Computed values

When cubic Sb₂O₃ is calculated with HSE06, the unit cell volume is 1522 Å³ and the number of formula units Z is 16.
We ran r2SCAN on GaF3 in Pnma and found that its cell volume (16 atoms) is 189.1 Å³.
We ran r2SCAN on Ti2B in Cmcm and found that its unit cell volume is 155.8 Å³ and its number of formula units Z is 4.
We ran PBEsol on CsLaPbF₆ in P321, trigonal and found that its volume of the unit cell is 303.4 Å³ and its number of formula units Z is 2.
When Cs2NaBi in Cmcm is calculated with PBE, the conventional cell volume (16 atoms) is 832.2 Å³.
We ran r2SCAN on CsZr9Se12 in P-62m and found that its unit-cell volume (Z = 1) is 581.0 Å³.
When Na₂CoO₂ in C2/c, monoclinic is calculated with PBE+U, the unit cell volume is 786.6 Å³ and the number of formula units Z is 12.
We ran PBE+D3(BJ) on VSn₂S₃Se₃ in P3m1, trigonal and found that its volume of the unit cell is 197.9 Å³ and its number of formula units Z is 1.
We ran r2SCAN on rutile ZnF₂ in P4₂/mnm, tetragonal and found that its unit cell volume is 69.55 Å³ and its number of atoms in the cell is 6.
When Y₆RhCu₅ in Cmmm, orthorhombic is calculated with r2SCAN, the conventional cell volume (Z = 2) is 495.1 Å³ and the volume per atom is 20.63 Å³.
When PrMgSn in Pnma is calculated with r2SCAN, the volume of the conventional unit cell (12 atoms) is 329.6 Å³ and the volume per atom is 27.47 Å³.
When Sc₃Ir₂Mg₃ in P6̄2m, hexagonal is calculated with r²SCAN+SOC, the unit cell volume (8 atoms) is 158.0 Å³ and the volume per atom is 19.75 Å³.
When HfZr₂Cu in P4/mmm, tetragonal is calculated with HSE06, the cell volume V (Z = 1) is 81.01 Å³.
We ran PBEsol on Ni₂Cu₃ in Immm, orthorhombic and found that its volume of the conventional unit cell is 108.7 Å³ and its number of formula units Z is 2.
We ran MACE-MPA-0 (machine-learned potential) on Pb2SnTiS6 in Amm2 and found that its unit-cell volume (20 atoms) is 611.5 Å³.
We ran r²SCAN+D3(BJ) on In2Ga4TeS3Se2 in Cm and found that its unit-cell volume (24 atoms) is 633.6 Å³.
We ran PBEsol on HfTa₄C₂N₂ in C2/m, monoclinic and found that its volume of the conventional unit cell is 214.6 Å³, its number of formula units Z is 2 and its volume per atom is 11.92 Å³.
We ran HSE06 on Sc₃SbSe₆ in C2/m, monoclinic and found that its cell volume is 516.6 Å³ and its number of formula units Z is 2.
We ran PET-OMAD-S (machine-learned potential) on Ti4CdSnC2 in P-6m2 and found that its unit cell volume is 116.4 Å³ and its number of formula units Z is 1.
When Y3InN4 in Pm-3m is calculated with r²SCAN+rVV10, the unit-cell volume is 113.4 Å³, the number of atoms in the cell is 8 and the volume per atom is 14.18 Å³.
We ran HSEsol on Cd₇Al₈SnSb₈Te₈ in P1, triclinic and found that its unit-cell volume is 1002 Å³ and its number of formula units Z is 1.
We ran r²SCAN+D3(BJ) on Sc₄Zn₃AgSn₄ in Imm2, orthorhombic and found that its unit-cell volume is 472.9 Å³ and its number of atoms in the cell is 24.
We ran GFN1-xTB (tight binding) on Si₃C₂ in Cm, monoclinic and found that its cell volume (Z = 4) is 262.5 Å³.
When Ti₃MoNi₂ in P4/mmm, tetragonal is calculated with PET-OMat-S (machine-learned potential), the volume of the conventional unit cell (6 atoms) is 86.22 Å³.
When tetragonal LaOCl is calculated with PBE, the unit-cell volume (Z = 2) is 119.5 Å³.
When NaAuGe in Pnma, orthorhombic is calculated with r2SCAN, the cell volume is 242.3 Å³ and the number of atoms in the cell is 12.
When CeAuSn in P63mc is calculated with PBEsol, the unit cell volume is 143.7 Å³ and the number of formula units Z is 2.
We ran r2SCAN on PdPt₇ in Fm3̄m, cubic and found that its cell volume V is 486.7 Å³ and its number of atoms in the cell is 32.
When γ′-AlNi3 in Pm-3m is calculated with PBEsol, the cell volume (Z = 1) is 43.57 Å³.
We ran PBEsol on BaPbTi₂O₆ in Pmm2, orthorhombic and found that its unit cell volume is 124.9 Å³ and its number of atoms in the cell is 10.
When Si₂Se₃ in P1, triclinic is calculated with r²SCAN+rVV10, the unit cell volume (Z = 4) is 566.8 Å³.
When cubic perovskite CsPbF₃ is calculated with SevenNet-0 (machine-learned potential), the volume of the unit cell is 117.6 Å³ and the number of atoms in the cell is 5.